Simulation summary

DFT (PBEsol) predicts that cubic PtF₂ (platinum difluoride) in Pa-3 has a unit cell volume (12 atoms) of 154.1 Å³.

CHGNet 0.3.0 (machine-learned potential) predicts that monoclinic silver lithium molybdenum oxide (Ag₂Li₂MoO₄) in C2/m (remark: doubtful: it relaxed to a cell whose proportions differ from the given one's by over 8%) has a unit cell volume (Z = 2) of 248.7 Å³ and a volume per atom of 13.82 Å³.

DFT (r2SCAN) predicts that monoclinic titanium tantalum tungsten carbide (Ti₂TaWC₄) in P2/m has a conventional cell volume of 83.27 Å³, a number of formula units Z of 1 and a volume per atom of 10.41 Å³.

DFT (PBEsol) gives cubic vanadium iron bismuth antimonide (V₄Fe₄BiSb₃) in P-43m a unit-cell volume (Z = 1) of 190.6 Å³.

hybrid DFT (HSE06) predicts that alpha-sodium tetrahydroborate in F-43m has a volume of the unit cell (24 atoms) of 225.6 Å³.

DFT (PBE) predicts that ilmenite-type LN in R-3 has a conventional cell volume (hexagonal axes, Z = 6) of 344.3 Å³ and a volume per atom of 11.48 Å³.

DFT (PBEsol) predicts that hexagonal Fr₃SeTe in P-6 has a conventional cell volume (Z = 2) of 481.2 Å³.

DFT (r2SCAN) predicts that CdMg7S6Se2 in P3m1 has a volume of the conventional unit cell of 380.9 Å³ and a number of formula units Z of 1.